- MgSnSeTe (#156): rVV10 atomic volume 32.8 A^3/atom
- CeAg2Ge2 (I4/mmm): DFT (r2SCAN) unscreened Drude plasma frequency ħω_p 3.79 eV, minimum unscreened ħω_p over polarizations 3.46 eV, lowest volume plasmon energy E_p 13.51 eV, solar absorptance of an opaque sample 46 %, luminous transmittance T_lum for a 10 nm thin film 29 %, spectral width of the indefinite-permittivity range 0.00 eV
- Ge2TeSe4S2 (C2), -3% uniaxial strain along [010]: DFT (LDA) softest optical mode frequency at q = 0 (negative if unstable) 59.36 cm⁻¹
- ScMgAgGa (F-43m): DFT (r2SCAN) Sc-3d N(E_F) per eV per Sc atom 0.69, Ag-4d N(E_F) per eV per Ag atom 0.040, Ga-4s N(E_F) per eV per Ga atom 0.014, Ga-4p N(E_F) per eV per Ga atom 0.29